Calculated properties

Compound, Case, experiment, Theory, Formation energy in BEEF-vdW [eV per atom], Spread of the formation energy over BEEF-vdW's ensemble [eV per atom]
fluorite-type CuAl2, compare: elements, CuAl2 (I4/mcm): formation enthalpy = -9.75 kcal/mol (298 K), BEEF-vdW, -0.144, 0.133